Simulation summary

| compound | symmetry | functional | bulk modulus [GPa] | experimental value |
|---|---|---|---|---|
| Al | Fm-3m | DFT (PBEsol) | 83 | bulk modulus = 76 GPa (fcc, 298 K, from elastic constants) |